First-principles data

Task: estimate the LDA result for In3GaTeSe3 (Pm) (remark: doubtful: it relaxed to a cell whose proportions differ from the given one's by over 8%).
Answer: volume of the conventional unit cell (8 atoms) 200.8 Å³

Task: estimate the r²SCAN+rVV10 result for rhombohedral Mn₃RuGaSb₅ (R3m, no. 160).
Answer: unit cell volume (hexagonal axes, 30 atoms) 673.8 Å³